{"formula": "Y₂Ni₂Bi", "sg": "No. 65", "xc": "r²SCAN", "unit cell volume [Å³]": 210.9, "number of atoms in the cell": 10}
{"formula": "RbCu₃TeSe", "sg": "No. 156", "xc": "WC", "unit-cell volume (Z = 1) [Å³]": 165.1}
{"formula": "GeSb₂Te₄ (GST124)", "sg": "No. 160", "xc": "HSE06+D3", "conventional cell volume (hexagonal axes) [Å³]": 621.6, "number of formula units Z": 3, "volume per atom [Å³]": 29.60}
{"formula": "GaAl₅Sb₆", "sg": "No. 156", "xc": "LDA", "cell volume [Å³]": 339.4, "number of formula units Z": 1, "volume per atom [Å³]": 28.28}
{"formula": "Sr4Ag2O", "sg": "I4/mmm", "xc": "r²SCAN", "unit cell volume [Å³]": 418.0, "number of atoms in the cell": 14}
{"formula": "KOH (potassium hydroxide)", "sg": "No. 14", "xc": "r2SCANh", "cell volume (Z = 4) [Å³]": 162.2}
{"formula": "NbCl₅ (niobium pentachloride)", "sg": "No. 2", "xc": "r2SCAN+rVV10", "conventional cell volume (Z = 2) [Å³]": 311.4}
{"formula": "tetragonal germanium phosphide", "sg": "No. 107", "xc": "GGA-PBEsol", "cell volume V (Z = 2) [Å³]": 70.22}
{"formula": "PaIrPd₂", "sg": "No. 123", "xc": "r²SCAN", "unit cell volume (4 atoms) [Å³]": 68.80}
{"formula": "Ac₃Au₁₁", "sg": "No. 71", "xc": "r2SCAN+rVV10", "unit-cell volume [Å³]": 631.4, "number of atoms in the cell": 28, "volume per atom [Å³]": 22.55}
{"formula": "cubic barium ruthenate", "xc": "GGA-PBE", "cell volume [Å³]": 66.56, "number of atoms in the cell": 5}
{"formula": "Ca₂SbI", "sg": "No. 166", "xc": "r2SCAN+rVV10", "volume of the unit cell (hexagonal axes, 12 atoms) [Å³]": 409.9}
{"formula": "Pb₂Ge₂TeSe₃", "sg": "No. 8", "xc": "PET-MAD-S 1.6 (machine-learned potential)", "volume of the unit cell [Å³]": 474.0, "number of formula units Z": 2}
{"formula": "Ta₂HfW₃", "sg": "No. 65", "xc": "MACE-MPA-0 (machine-learned potential)", "volume of the conventional unit cell [Å³]": 209.7, "number of formula units Z": 2, "volume per atom [Å³]": 17.47}
{"formula": "Al2PAs", "sg": "R3m", "xc": "GGA-PBEsol", "unit cell volume (hexagonal axes) [Å³]": 259.9, "number of formula units Z": 3}
{"formula": "Pd3Ni3Ag2AuGa6", "sg": "R3", "xc": "r²SCAN", "volume of the conventional unit cell (hexagonal axes, 45 atoms) [Å³]": 698.2}